Simulation summary

## Li₂CuVS₄ in P-42m, temperature: 300
Boltzmann equation in PBEsol results
PBEsol-BTE ⟨κ_lat⟩ at 300 K: 5.14 W/m·K

## purple plague (AuAl₂)
GGA-PBEsol results
ρ_calc: 7.704 g cm⁻³
avg. NN distance r_NN: 2.599 Å
a: 6.003 Å
average distance from the Al site to its 4 nearest neighbors: 2.599 Å
expt.: density 7.71 g/cm³ (fcc, X-ray density from lattice constant), a = 6 Å (fluorite, 298 K)

## TiOsS in F-43m
GGA-PBEsol results
atomic volume: 15.7 A^3/atom

## beta-GaAlO₃
DFT-LDA results
a: 11.91 Å
unit-cell edge length b: 2.937 Å
c-axis lattice parameter: 5.680 Å
ρ_calc: 4.987 g cm⁻³
avg. NN distance r_NN: 1.832 Å
cell angle beta (conventional cell): 104.2 deg

## LiB₅C in P2₁2₁2₁
r²SCAN+rVV10 results
ρ_calc: 1.84 g cm⁻³
decomposition energy ΔE_d (compound minus competing phases): 186 meV/atom
E_coh per atom: 5.94 eV/atom

## AgCuAl in F-43m
SevenNet-0 (machine-learned potential) results
polycrystalline longitudinal sound velocity: 4.203 km/s
shear sound speed (polycrystalline): 1.369 km/s
θ_D from the mean sound velocity: 178.8 K

## BaInAl₃ in I4mm
r²SCAN results
hyperbolic bandwidth: 0.14 eV
C*: 2
L* value: 83
a* (+ red, − green): -1
colour coordinate b*: -2
smallest eigenvalue of the plasma frequency tensor: 2.13 eV

## CoS in F-43m
r²SCAN results
max. atomic moment: 2.15 μ_B
μ_0M_s: 0.00 T
magnetic energy difference ΔE = E_other − E_FM (lowest-energy other order): -206.7 meV per magnetic atom

## HfSn₂S₄Se₂, 2D form, +2.4% biaxial strain in its plane
GGA-PBE results
avg. NN distance r_NN: 2.622 Å
thickness excluding van der Waals radii: 3.123 Å
shortest Se–neighbor distance in the first coordination shell: 2.714 Å
longest Se–X distance (X = first-shell neighbor): 2.792 Å

## PbSiO3 in P21/c
r²SCAN results
net magnetic moment μ: 0.00 μB per atom

## CaCd2As2 in P-3m1
optB88-vdW results
calculated band gap: 0.16 eV

## L12 Pt₃Zn
GGA-PBEsol results
DOS within ~0.4 eV of E_F: 0.762 states/eV per atom
arithmetic mean of the Voigt and Reuss shear moduli: 84.76 GPa
aggregate Young's modulus Y (VRH): 228.2 GPa
stiffness matrix element C11: 319.9 GPa
stiffness matrix element C12: 211.3 GPa
stiffness matrix element C44: 114.2 GPa

## Li₂NiAlO₄ in P2/m
r²SCAN+U results
max. atomic moment: 1.66 μ_B
μ_0M_s: 0.00 T
magnetic energy difference ΔE = E_other − E_FM (lowest-energy other order): -2 meV per magnetic atom

## CsCuO in I4/mmm
r²SCAN+rVV10 results
formation enthalpy: -1.09 eV/atom

## Li₅Mn₂BiP₂ in I4/mmm
r²SCAN+rVV10 results
max. atomic moment: 3.89 μ_B
μ_0M_s: 0.00 T
magnitude of the spin polarisation of the Fermi-level density of states: 0.0 %
magnetic energy difference ΔE = E_other − E_FM (lowest-energy other order): -433 meV per magnetic atom

## HfSn₂SiO₈ in P-1
PBE0 results
calculated band gap: 4.72 eV